First-principles data

PET-OMat-S (machine-learned potential) gives Li₂CdSnSe₄ in I4̄2m, no. 121 a volume of the unit cell (Z = 2) of 430.4 Å³.
r2SCAN predicts that CsNdTi₂O₆ in P4/mmm, no. 123 has a conventional cell volume of 159.6 Å³ and a number of atoms in the cell of 10.
PBEsol predicts that γ-TaNO has a cell volume (24 atoms) of 322.2 Å³.
rVV10 gives GeSbTe3 in R3m a unit cell volume (hexagonal axes, 15 atoms) of 477.1 Å³ and a volume per atom of 31.81 Å³.